DFT results

At the r²SCAN+rVV10 level, SbTe3 [R-3m] shows a unit cell volume (hexagonal axes) of 792.2 Å³ and a number of atoms in the cell of 24.

At the r²SCAN+rVV10 level, HgAsP [R3m] shows a conventional cell volume (hexagonal axes) of 223.0 Å³ and a number of formula units Z of 3.